DFT results

* Sr3Au6Zn3AlGa2 [F222, No. 22]: r2SCAN maximum first-shell bond length around zinc 2.613 angstrom